{"compound": "tetragonal LaN2", "space_group": "No. 139", "method": "MACE-MPA-0 (machine-learned potential)", "remark": "doubtful: the cell is unstable against strain in DFT", "elastic stiffness c44 [GPa]": 33.64, "Poisson's ratio (Voigt–Reuss–Hill average)": 0.318, "polycrystalline longitudinal sound velocity [km/s]": 5.130, "transverse sound velocity vt of the polycrystalline aggregate [km/s]": 2.649, "Debye temperature (elastic) [K]": 358.8}
{"compound": "hexagonal MgPt2Ga", "space_group": "No. 194", "method": "PET-OMat-S (machine-learned potential)", "elastic stiffness c44 [GPa]": 33.34, "Poisson's ratio (Voigt–Reuss–Hill average)": 0.364, "polycrystalline longitudinal sound velocity [km/s]": 3.880, "transverse sound velocity vt of the polycrystalline aggregate [km/s]": 1.793, "Debye temperature (elastic) [K]": 233.2}
{"compound": "Ta4RhNi", "space_group": "I422", "method": "MACE-MPA-0 (machine-learned potential)", "elastic stiffness c44 [GPa]": 59.96, "Poisson's ratio (Voigt–Reuss–Hill average)": 0.387, "polycrystalline longitudinal sound velocity [km/s]": 4.696, "transverse sound velocity vt of the polycrystalline aggregate [km/s]": 2.015, "Debye temperature (elastic) [K]": 266.5}
{"compound": "In4Al3P6Sb", "space_group": "R3m", "method": "PET-OMat-S (machine-learned potential)", "elastic stiffness c44 [GPa]": 29.08, "Poisson's ratio (Voigt–Reuss–Hill average)": 0.274, "Vickers hardness predicted by an empirical model [GPa]": 4.936, "polycrystalline longitudinal sound velocity [km/s]": 5.136, "transverse sound velocity vt of the polycrystalline aggregate [km/s]": 2.864, "Debye temperature (elastic) [K]": 323.7}
{"compound": "tetragonal MgMn2Au3", "space_group": "No. 123", "method": "SevenNet-l3i5 (machine-learned potential)", "remark": "not the ground state; doubtful: it relaxed to a cell whose proportions differ from the given one's by over 8%", "elastic stiffness c44 [GPa]": 31.55, "Poisson's ratio (Voigt–Reuss–Hill average)": 0.441}
{"compound": "tetragonal CuAlSeS", "space_group": "No. 81", "method": "PET-MAD-S 1.6 (machine-learned potential)", "elastic stiffness c44 [GPa]": 43.63, "Poisson's ratio (Voigt–Reuss–Hill average)": 0.315, "polycrystalline longitudinal sound velocity [km/s]": 5.245, "transverse sound velocity vt of the polycrystalline aggregate [km/s]": 2.728, "Debye temperature (elastic) [K]": 335.2}
{"compound": "GaAl2BAs4", "space_group": "P3m1", "method": "LDA", "elastic stiffness c44 [GPa]": 36.82, "Poisson's ratio (Voigt–Reuss–Hill average)": 0.271, "Vickers hardness predicted by an empirical model [GPa]": 6.843, "polycrystalline longitudinal sound velocity [km/s]": 5.674, "transverse sound velocity vt of the polycrystalline aggregate [km/s]": 3.178, "Debye temperature (elastic) [K]": 387.4}
{"compound": "tetragonal Hf2GeAs3", "space_group": "No. 115", "method": "PET-MAD-S 1.6 (machine-learned potential)", "elastic stiffness c44 [GPa]": 46.34, "Poisson's ratio (Voigt–Reuss–Hill average)": 0.249, "polycrystalline longitudinal sound velocity [km/s]": 4.363, "transverse sound velocity vt of the polycrystalline aggregate [km/s]": 2.523, "Debye temperature (elastic) [K]": 313.8}
{"compound": "Y3AsTe2", "space_group": "P-3m1", "method": "PET-OMat-S (machine-learned potential)", "elastic stiffness c44 [GPa]": 49.66, "Poisson's ratio (Voigt–Reuss–Hill average)": 0.294, "polycrystalline longitudinal sound velocity [km/s]": 4.211, "transverse sound velocity vt of the polycrystalline aggregate [km/s]": 2.275, "Debye temperature (elastic) [K]": 249.6}
{"compound": "Fe5Co3PdNi", "space_group": "P4mm", "method": "SevenNet-l3i5 (machine-learned potential)", "elastic stiffness c44 [GPa]": 119.1, "Poisson's ratio (Voigt–Reuss–Hill average)": 0.316, "polycrystalline longitudinal sound velocity [km/s]": 5.275, "transverse sound velocity vt of the polycrystalline aggregate [km/s]": 2.737, "Debye temperature (elastic) [K]": 399.1}
{"compound": "tetragonal Nb6Mn4CoPd", "space_group": "No. 139", "method": "PET-OMat-S (machine-learned potential)", "elastic stiffness c44 [GPa]": 49.56, "Poisson's ratio (Voigt–Reuss–Hill average)": 0.373, "polycrystalline longitudinal sound velocity [km/s]": 5.443, "transverse sound velocity vt of the polycrystalline aggregate [km/s]": 2.449, "Debye temperature (elastic) [K]": 333.6}
{"compound": "PbAl2ZrO6", "space_group": "P-3m1", "method": "MACE-MPA-0 (machine-learned potential)", "elastic stiffness c44 [GPa]": 84.88, "Poisson's ratio (Voigt–Reuss–Hill average)": 0.336, "polycrystalline longitudinal sound velocity [km/s]": 5.808, "transverse sound velocity vt of the polycrystalline aggregate [km/s]": 2.889, "Debye temperature (elastic) [K]": 416.2}
{"compound": "Sc5PdNi4", "space_group": "P4/mmm", "method": "SevenNet-0 (machine-learned potential)", "elastic stiffness c44 [GPa]": 22.20, "Poisson's ratio (Voigt–Reuss–Hill average)": 0.416, "polycrystalline longitudinal sound velocity [km/s]": 4.790, "transverse sound velocity vt of the polycrystalline aggregate [km/s]": 1.817, "Debye temperature (elastic) [K]": 241.9}
{"compound": "rhombohedral In3GaSb4", "space_group": "No. 160", "method": "PET-OMat-S (machine-learned potential)", "elastic stiffness c44 [GPa]": 15.90, "Poisson's ratio (Voigt–Reuss–Hill average)": 0.296, "Vickers hardness predicted by an empirical model [GPa]": 2.732, "polycrystalline longitudinal sound velocity [km/s]": 3.418, "transverse sound velocity vt of the polycrystalline aggregate [km/s]": 1.839, "Debye temperature (elastic) [K]": 186.9}
{"compound": "hexagonal NaScAsH", "space_group": "No. 186", "system": "on the lattice of NaAlAsH", "method": "MACE-MPA-0 (machine-learned potential)", "elastic stiffness c44 [GPa]": 23.26, "Poisson's ratio (Voigt–Reuss–Hill average)": 0.392, "polycrystalline longitudinal sound velocity [km/s]": 4.706, "transverse sound velocity vt of the polycrystalline aggregate [km/s]": 1.987, "Debye temperature (elastic) [K]": 250.9}
{"compound": "cubic RuPdP", "space_group": "No. 216", "method": "HSE06", "elastic stiffness c44 [GPa]": 52.02, "Poisson's ratio (Voigt–Reuss–Hill average)": 0.334, "polycrystalline longitudinal sound velocity [km/s]": 6.196, "transverse sound velocity vt of the polycrystalline aggregate [km/s]": 3.094, "Debye temperature (elastic) [K]": 428.3}
{"compound": "tetragonal TiPt2Al", "space_group": "No. 123", "method": "PET-OMat-S (machine-learned potential)", "elastic stiffness c44 [GPa]": 104.7, "Poisson's ratio (Voigt–Reuss–Hill average)": 0.344, "polycrystalline longitudinal sound velocity [km/s]": 4.505, "transverse sound velocity vt of the polycrystalline aggregate [km/s]": 2.198, "Debye temperature (elastic) [K]": 297.7}
{"compound": "tetragonal B4P2AsSb", "space_group": "No. 115", "method": "PET-OMat-S (machine-learned potential)", "elastic stiffness c44 [GPa]": 132.1, "Poisson's ratio (Voigt–Reuss–Hill average)": 0.159, "Vickers hardness predicted by an empirical model [GPa]": 17.29, "polycrystalline longitudinal sound velocity [km/s]": 7.887, "transverse sound velocity vt of the polycrystalline aggregate [km/s]": 5.021, "Debye temperature (elastic) [K]": 685.2}
{"compound": "trigonal Ba2SrTi3O9", "space_group": "No. 156", "method": "rigid-ion Morse (force field)", "remark": "doubtful", "elastic stiffness c44 [GPa]": 76.98, "Poisson's ratio (Voigt–Reuss–Hill average)": 0.270, "polycrystalline longitudinal sound velocity [km/s]": 7.044, "transverse sound velocity vt of the polycrystalline aggregate [km/s]": 3.956, "Debye temperature (elastic) [K]": 563.6}
{"compound": "tetragonal NbMoN", "space_group": "No. 129", "method": "SevenNet-l3i5 (machine-learned potential)", "elastic stiffness c44 [GPa]": 101.4, "Poisson's ratio (Voigt–Reuss–Hill average)": 0.334, "polycrystalline longitudinal sound velocity [km/s]": 6.810, "transverse sound velocity vt of the polycrystalline aggregate [km/s]": 3.398, "Debye temperature (elastic) [K]": 485.2}
{"compound": "Zr2VC3", "space_group": "P4/mmm", "method": "PET-OMat-S (machine-learned potential)", "elastic stiffness c44 [GPa]": 144.9, "Poisson's ratio (Voigt–Reuss–Hill average)": 0.213, "polycrystalline longitudinal sound velocity [km/s]": 8.325, "transverse sound velocity vt of the polycrystalline aggregate [km/s]": 5.025, "Debye temperature (elastic) [K]": 726.5}
{"compound": "rhombohedral La2ZnPdO6", "space_group": "No. 148", "method": "PET-OMat-S (machine-learned potential)", "elastic stiffness c44 [GPa]": 49.84, "Poisson's ratio (Voigt–Reuss–Hill average)": 0.344, "polycrystalline longitudinal sound velocity [km/s]": 5.456, "transverse sound velocity vt of the polycrystalline aggregate [km/s]": 2.661, "Debye temperature (elastic) [K]": 381.4}
{"compound": "hexagonal Pb3SrTa2O9", "space_group": "No. 176", "method": "SevenNet-0 (machine-learned potential)", "elastic stiffness c44 [GPa]": 19.24, "largest normal-mode wavenumber at the simulation cell's Brillouin-zone center [cm^-1]": 744.7, "Poisson's ratio (Voigt–Reuss–Hill average)": 0.379, "polycrystalline longitudinal sound velocity [km/s]": 3.691, "transverse sound velocity vt of the polycrystalline aggregate [km/s]": 1.629, "Debye temperature (elastic) [K]": 214.8}
{"compound": "trigonal BaCaAg2As2", "space_group": "No. 164", "method": "BEEF-vdW", "elastic stiffness c44 [GPa]": 24.15, "Poisson's ratio (Voigt–Reuss–Hill average)": 0.255, "polycrystalline longitudinal sound velocity [km/s]": 3.724, "transverse sound velocity vt of the polycrystalline aggregate [km/s]": 2.135, "Debye temperature (elastic) [K]": 238.4}